DFT results

We ran r2SCAN+rVV10 on AlSb(110) [F4̄3m] covered by HgIn(011̄2) [R3̄m] (remark: this method failed a lab check: work of separation) and found that its work of separation (WoS) is 0.732 J m-2.

We ran GGA-PBEsol on GaAuS₂ in R3̄m, #166 and found that its minimum optical phonon frequency ω_min at the Γ point (imaginary modes negative) is 66.53 cm-1, its ⟨ε∞⟩ is 9.492 and its orientationally averaged refractive index in the long-wavelength limit is 3.081.

We ran r²SCAN on ZnNiTi in P6̄2m, #189 and found that its imaginary dielectric function ε2 (interband only) at 3 eV is 16 and its imaginary dielectric function ε2 (interband only) at 5 eV is 6.0.

We ran r²SCAN on CuAgS₄ in P2/c, #13 and found that its average partial charge on silver by Bader partitioning is 0.50 e, its average partial charge on copper by Bader partitioning is 0.68 e and its average partial charge on sulfur by Bader partitioning is -0.29 e.